Crystal  Symmetry  Theory  Remark  Result
C$_{12}$H$_{4}$N$_{2}$S$_{2}$  P$\bar{1}$, no. 2  r²SCAN+rVV10  -  energy above hull (E$_{hull}$) 380 meV per atom; crystal binding energy relative to isolated atoms 5.61 eV atom⁻¹; D$_{calc}$ 1.67 g/cm3
lanthanum neodymium nitride (LaNdN$_{2}$)  R$\bar{3}$m, no. 166  DFT (r2SCAN)  4f levels left out  energy above hull (E$_{hull}$) 10 meV per atom; D$_{calc}$ 7.22 g/cm3